First-principles data

Rh3BaGe2 [P6/mmm, hexagonal] by HSE06 → cell volume (6 atoms) 108.5 Å³
CoFePO4F [Cc, monoclinic] by r²SCAN+U → unit-cell volume (Z = 8) 723.8 Å³, volume per atom 11.31 Å³
Pd2Sr2As [C2/m, monoclinic] by r²SCAN+rVV10 → unit-cell volume 507.4 Å³, number of atoms in the cell 20
Mo3In [Fm-3m, cubic] by PBEsol → volume of the conventional unit cell 262.2 Å³, number of formula units Z 4
dicalcium plumbide (Ca2Pb) [P6_3/mmc, hexagonal] by r2SCAN → unit cell volume 185.4 Å³, number of formula units Z 2
HfZrAl [P63/mmc] by PBEsol → unit cell volume (6 atoms) 117.8 Å³
Pb2SeTe [R-3m, rhombohedral] by r2SCAN → unit cell volume (hexagonal axes) 384.8 Å³, number of formula units Z 3
InSe3 [Cmcm, orthorhombic] by r²SCAN+D3(BJ) → cell volume V (16 atoms) 377.1 Å³, volume per atom 23.57 Å³
Mg2Pd3Sb [P-3m1] by vdW-DF → cell volume 108.1 Å³, number of formula units Z 1
Al2CuSe4 [I-42m, tetragonal] by HSE06 → volume of the unit cell (Z = 2) 327.2 Å³
Mo8Zr18B3 [C2/m, monoclinic] by r2SCAN → unit cell volume 1121 Å³, number of atoms in the cell 58
Bi2SbAs5Te6 [Pm, monoclinic] by PBEsol → cell volume V 390.3 Å³, number of atoms in the cell 14
AgLaNa2I6 [P-3m1, trigonal] by r2SCAN → cell volume 581.9 Å³, number of atoms in the cell 10
PdTa5 [Cmmm, orthorhombic] by r2SCAN → volume of the conventional unit cell 209.5 Å³, number of atoms in the cell 12, volume per atom 17.46 Å³
Zr3HfMgY2Li2N8 [P3m1, trigonal] by r2SCAN → volume of the unit cell (Z = 1) 200.8 Å³
Mg2Zn3CdSe4Te2 [Cm] by PBEsol → unit cell volume (Z = 2) 636.0 Å³
calcium metatantalate (CaTa2O6) [Pnma, orthorhombic] by r2SCAN → unit cell volume 446.4 Å³, number of formula units Z 4
ZrGaAl2 [P4/mmm] by HSE06 → cell volume V 68.03 Å³, number of atoms in the cell 4
Hf2CoCuSn2 [P-4m2] by r2SCAN → volume of the conventional unit cell 114.1 Å³, number of atoms in the cell 6
CdZnO2 [Cmc21] by HSE06 → unit-cell volume (16 atoms) 207.7 Å³, volume per atom 12.98 Å³
BiPbK2Sb [Ima2, orthorhombic] by HSE06 → unit cell volume 868.0 Å³, number of atoms in the cell 20, volume per atom 43.40 Å³
AlTi3Mn2S8 [R-3m, rhombohedral] by r2SCAN → volume of the unit cell (hexagonal axes, 42 atoms) 804.1 Å³, volume per atom 19.14 Å³
Ag10Te [P-3, trigonal] by r²SCAN+rVV10 → unit cell volume 421.3 Å³, number of formula units Z 2
C3H3BrN2O3 [P21/m] by rVV10 → cell volume 280.8 Å³, number of formula units Z 2
Y4ScSi3 [P-31m] by r2SCAN → unit-cell volume 377.6 Å³, number of atoms in the cell 16, volume per atom 23.60 Å³
PtRhRe6 [P-6m2, hexagonal] by r2SCAN → cell volume V 116.3 Å³, number of atoms in the cell 8
Al4GaAs5 [I-4, tetragonal] by GFN1-xTB (tight binding) → unit cell volume 442.7 Å³, number of atoms in the cell 20, volume per atom 22.13 Å³
ε-tetramanganese nitride by r2SCAN → unit-cell volume 63.23 Å³, number of formula units Z 1, volume per atom 12.65 Å³
zinc-blende tungsten carbide by PBE → volume of the unit cell 103.6 Å³, number of atoms in the cell 8
Mg3CdZn2S6 [Cm] by r2SCAN → unit cell volume 528.1 Å³, number of atoms in the cell 24
TlHF2 [P63/mmc] by Hartree-Fock → unit cell volume (8 atoms) 179.7 Å³
Sn3SiO8 [Cmmm, orthorhombic] by r²SCAN+D3(BJ) → unit cell volume 260.0 Å³, number of atoms in the cell 24